Ga in place of Ge at the interface of GeO2 on Ge(111), 1.79×10¹⁴ per cm² by HSE (remark: includes band bending; an idealized interface; this method failed its lab check) → dopant-induced potential step at the GeO<sub>2</sub>/Ge interface (positive when GeO<sub>2</sub> bands rise relative to Ge) 0.45 eV